Calculated properties

r²SCAN+U run on CsCrV2O7 (space group P2/c) finished: density = 4.52 g/cm³, energy above competing phases = 14 meV/atom
r2SCAN run on La4 P1 Sn1 Te2 (space group P2/m, No. 10) finished: density = 5.998 g/cm³, mean distance to the nearest neighbour = 3.147 Å, lattice constant a = 7.837 Å, lattice constant b = 4.521 Å, lattice constant c = 7.948 Å, β of the conventional cell = 109.2 °